Simulation summary

Ca1 Mg1 Te2 (space group No. 166) / r²SCAN / unit cell volume (hexagonal axes, Z = 3) 352.1 Å³
Mo1 N1 V1 (space group No. 109) / r²SCAN / unit cell volume (12 atoms) 133.3 Å³ / volume per atom 11.11 Å³
ordered Cd₀.₅Hg₀.₅Te (space group No. 156) / PBEsol / unit cell volume (4 atoms) 136.9 Å³
Fe1 Ni1 Si1 (space group No. 62) / PBE / unit cell volume (12 atoms) 136.3 Å³
Li2 S3 Sn1 (space group No. 12) / r²SCAN / unit cell volume 438.5 Å³ / number of atoms in the cell 24
Ga1 In1 O8 P2 (space group No. 5) / PET-OMat-S (machine-learned potential) / unit cell volume 382.1 Å³ / number of atoms in the cell 24
stannite-type Cu₂ZnSiTe₄ / PBEsol / unit cell volume 418.0 Å³ / number of formula units Z 2
wurtzite GaN / PBE / unit cell volume (Z = 2) 47.62 Å³ / volume per atom 11.90 Å³
15R-ZnS / SevenNet-0 (machine-learned potential) / unit cell volume (hexagonal axes) 607.6 Å³ / number of formula units Z 15 / volume per atom 20.25 Å³
Ga1 O2 Sr3 (space group No. 11) / r²SCAN / unit cell volume 525.6 Å³ / number of formula units Z 4 / volume per atom 21.90 Å³
KRbNaHoF6 (space group P4/nmm) / SevenNet-l3i5 (machine-learned potential) / unit cell volume (Z = 2) 370.0 Å³
WSSe (space group P-3m1) / LDA / unit cell volume 109.7 Å³ / number of formula units Z 2
V2Fe (space group P-3m1) / r2SCAN-L / unit cell volume (Z = 2) 72.30 Å³
α-CdSO₄ / rVV10 / unit cell volume (12 atoms) 150.4 Å³
Co1 Fe1 Ge3 Mn3 (space group No. 182) / MACE-MPA-0 (machine-learned potential) / unit cell volume 208.7 Å³ / number of atoms in the cell 16 / volume per atom 13.04 Å³
Ag2 Bi1 Pd2 (space group No. 12) / r²SCAN / unit cell volume 180.5 Å³ / number of atoms in the cell 10
Te1 Zn1 (space group No. 180) / PBE+D3 / unit cell volume (6 atoms) 156.6 Å³ / volume per atom 26.10 Å³
Al2 Ga1 In1 Sb4 (space group No. 25) / revPBE / unit cell volume 260.6 Å³ / number of formula units Z 1
Fe3 Te3 Tl1 (space group No. 176) / PBEsol / unit cell volume 303.0 Å³ / number of atoms in the cell 14
Si (space group No. 11) / PET-OMAD-S (machine-learned potential) / unit cell volume 206.1 Å³ / number of atoms in the cell 10
Ag1 Co1 F5 (space group No. 2) / r2SCAN+U / unit cell volume (7 atoms) 95.34 Å³
N2 Sc1 Y1 (space group No. 166) / r²SCAN / unit cell volume (hexagonal axes, Z = 3) 156.0 Å³
Na3 O4 U1 (space group No. 139) / r2SCAN+U / unit cell volume 211.7 Å³ / number of formula units Z 2 / volume per atom 13.23 Å³
Bi1 Ca1 I6 K1 (space group No. 149) / LDA / unit cell volume 376.4 Å³ / number of atoms in the cell 9
ZrTa3Pt2Ge4 (space group Cm) / r²SCAN / unit cell volume 336.9 Å³ / number of atoms in the cell 20
Ge3 Se1 Sn2 Te4 (space group No. 160) / PBEsol / unit cell volume (hexagonal axes, 30 atoms) 815.3 Å³
Hg1 Mg2 Te4 Zn1 (space group No. 160) / vdW-DF-cx / unit cell volume (hexagonal axes) 781.8 Å³ / number of atoms in the cell 24
Ag5 Cl9 Sn2 (space group No. 139) / r²SCAN / unit cell volume 819.5 Å³ / number of atoms in the cell 32
BaMnBiAs (space group I4/mmm) / r²SCAN / unit cell volume 467.7 Å³ / number of formula units Z 4 / volume per atom 29.23 Å³
Ga1 S9 Sb1 Tb4 (space group No. 41) / B3LYP / unit cell volume 2818 Å³ / number of formula units Z 8
N4 Ta3 W1 (space group No. 187) / PET-MAD-S 1.6 (machine-learned potential) / unit cell volume (8 atoms) 84.74 Å³ / volume per atom 10.59 Å³
Hf2 N1 Tl2 (space group No. 164) / r2SCAN+rVV10 / unit cell volume 93.50 Å³ / number of formula units Z 1